We ran r2SCAN+rVV10 on the cobalt tantalum sulfide CoTa2S6 (space group No. 12) and found that its layer electron affinity is 5.78 eV, its layer thickness between outermost nuclei is 3.56 Å, its layer spacing in the crystal is 5.91 Å and its shortest contact between layers is 3.33 Å. When Na2SrP2S6·8H2O (space group No. 15) is calculated with r2SCAN+rVV10, the layer electron affinity is 1.87 eV, the layer thickness between outermost nuclei is 4.59 Å, the layer spacing in the crystal is 6.07 Å and the shortest contact between layers is 2.23 Å. When the lanthanum platinum iodide LaPtI (space group No. 164) is calculated with r2SCAN+rVV10, the layer electron affinity is 3.96 eV, the layer thickness between outermost nuclei is 8.28 Å, the layer strain when freed is 0.0 %, the layer spacing in the crystal is 11.64 Å and the shortest contact between layers is 4.21 Å. When C7H14ClN10O6Sm (space group No. 2) is calculated with r2SCAN+rVV10 (remark: 4f levels left out), the layer electron affinity is 1.66 eV, the layer thickness between outermost nuclei is 9.29 Å, the layer spacing in the crystal is 8.30 Å and the shortest contact between layers is 1.87 Å.